Computed values

compound  space group  functional  result
MgZn$_{4}$Se$_{4}$Te  C2  hybrid DFT (HSE06)  unit cell volume (20 atoms) 497.3 Å³
orthorhombic Ba$_{2}$SiO$_{4}$  -  MS2  unit cell volume (28 atoms) 444.6 Å³
Li2CaSiO4  I-42m  BEEF-vdW  unit cell volume (Z = 2) 171.7 Å³; volume per atom 10.73 Å³
CaTm$_{5}$MgS$_{8}$  P4$_{2}$/mmc  DFT (r2SCAN)  unit cell volume (30 atoms) 637.8 Å³